According to r2SCAN+rVV10, CdSr3Li in Cmcm, No. 63 has a width of the photon-energy range with indefinite permittivity of 0.00 eV, a chroma √(a*² + b*²) of 16, a CIE L* of 79, a redness (a*) of 8, a b* value of 13 and a minimum plasma frequency over polarization directions of 2.81 eV. At the r2SCAN+rVV10 level, scandium monotelluride in P6_3/mmc, No. 194 shows a width of the photon-energy range with indefinite permittivity of 0.00 eV, a chroma √(a*² + b*²) of 21, a CIE L* of 55.6, a redness (a*) of 20, a b* value of 5 and a minimum plasma frequency over polarization directions of 1.75 eV. At the DFT (r2SCAN) level, Mg5In2 in Ibam shows a width of the photon-energy range with indefinite permittivity of 0.00 eV, a chroma √(a*² + b*²) of 2, a CIE L* of 91, a redness (a*) of 0.00, a b* value of -2 and a minimum plasma frequency over polarization directions of 5.04 eV. According to DFT (r2SCAN), BiRu2Dy5 in I4/mcm, No. 140 has a width of the photon-energy range with indefinite permittivity of 0.00 eV, a chroma √(a*² + b*²) of 2, a CIE L* of 78, a redness (a*) of 0.00, a b* value of 2 and a minimum plasma frequency over polarization directions of 2.49 eV. At the DFT (r2SCAN) level, WTa3Te2S6 in Imm2, No. 44 shows a width of the photon-energy range with indefinite permittivity of 0.41 eV, a chroma √(a*² + b*²) of 3, a CIE L* of 64, a redness (a*) of -2, a b* value of -2 and a minimum plasma frequency over polarization directions of 0.57 eV. According to r2SCAN+rVV10, Cu2TeS2 in C2/m, No. 12 has a width of the photon-energy range with indefinite permittivity of 0.00 eV, a chroma √(a*² + b*²) of 3, a CIE L* of 77.3, a redness (a*) of -3, a b* value of 2 and a minimum plasma frequency over polarization directions of 2.61 eV. According to DFT (r2SCAN), CuNd3BaTe4 in R3m, No. 160 has a width of the photon-energy range with indefinite permittivity of 0.00 eV, a chroma √(a*² + b*²) of 2, a CIE L* of 59, a redness (a*) of 0.00, a b* value of 2 and a minimum plasma frequency over polarization directions of 3.21 eV. According to DFT (r2SCAN), C14 Ni3Ta2Si has a width of the photon-energy range with indefinite permittivity of 0.00 eV, a chroma √(a*² + b*²) of 2, a CIE L* of 78, a redness (a*) of 1, a b* value of 2 and a minimum plasma frequency over polarization directions of 2.82 eV.